Simulation summary

According to DFT (PBEsol), ordered AuIn0.5Ga0.5Te2 in I-42m has a formation energy of -0.2 eV per atom.

At the r2SCAN meta-GGA level, Nb4GaGeC2 in P-6m2 shows a formation energy of -0.6 eV per atom.

At the vdW-DF-cx level, CrSi in P213 shows a formation energy of -0.3 eV per atom. Experimentally, it has a formation enthalpy of -15 kcal/mol (298 K).

At the r2SCAN meta-GGA level, PdSe in P63/mmc shows a formation energy of -0.3 eV per atom.